[DFT (PBEsol)] monoclinic Cl2HgPb2S2 (space group C2/m, No. 12), ε_biax = +3% in the (001) plane (remark: doubtful: it relaxed to a cell whose proportions differ from the given one's by over 8%): hole effective mass mh* harmonically averaged over directions = 1.512 m0, elastic strain energy = 9.232 meV per atom, mean biaxial stress (tension positive) = 1.745 GPa